YZrFeAl3 (R3m) by AM05 → net magnetization 0.28 μ_B/atom
NiK2P (P-6m2, hexagonal) by r2SCAN → net magnetization 0.00 μ_B/atom
Cd2RbCs3F9 (P-3m1, trigonal) by r2SCAN → net magnetization 0.07 μ_B/atom
GaPd14Rh (Amm2, orthorhombic) by r2SCAN → net magnetization 0.33 μ_B/atom
orthorhombic barium plutonate by r2SCAN+rVV10 (remark: the magnetic order is undecided) → net magnetization 0.00 μ_B/atom
CdGaON (Pca21) by HSE06 → net magnetization 0.00 μ_B/atom
Fe2CsP6O18 (C2/m, monoclinic) by r2SCAN+U → net magnetization 0.00 μ_B/atom
Mn4Pd3Pt (I4/mmm, tetragonal) by PBEsol → net magnetization 0.00 μ_B/atom
In3Cd2Co2Zr4 (Pbam, orthorhombic) by r2SCAN → net magnetization 0.00 μ_B/atom
Eu2CdAs2 (Cmc21) by r2SCAN+rVV10 → net magnetization 2.80 μ_B/atom
argutite (germanium dioxide) by HSE06 → net magnetization 0.00 μ_B/atom
MnMgTlTe3 (P21/m, monoclinic) by r2SCAN+rVV10 → net magnetization 0.00 μ_B/atom
FeNaSe3 (R-3, rhombohedral) by PBEsol+SOC → net magnetization 0.00 μ_B/atom
MoBO4 (I-4) by rSCAN → net magnetization 0.17 μ_B/atom
IrPdSr2O6 (C2/m, monoclinic) by r2SCAN → net magnetization 0.00 μ_B/atom
CuCsTeS7 (P21, monoclinic) by PBEsol → net magnetization 0.00 μ_B/atom